Calculated properties

We ran r2SCAN+U on CuFeAu2O6 in C2/c, #15 and found that its net magnetic moment μ is 0.00 μ_B/atom.
We ran r2SCAN+U+rVV10 on Mn2F7 in C2/c, #15 and found that its Curie–Weiss temperature is 536 K.
When Mn2ScInO6 in R3 is calculated with r2SCAN+U, the square root of the per-axis mean-square displacement (MSD) of Mn at 0 K is 0.038 Å, the square root of the per-axis mean-square displacement (MSD) of Sc at 0 K is 0.040 Å, the square root of the per-axis mean-square displacement (MSD) of In at 0 K is 0.033 Å and the square root of the per-axis mean-square displacement (MSD) of O at 0 K is 0.054 Å.
When HfPoSe4 in P2/m, #10 is calculated with hybrid DFT (HSE06) (remark: doubtful), the m_h* (harmonic average over directions) is 0.376 m_e.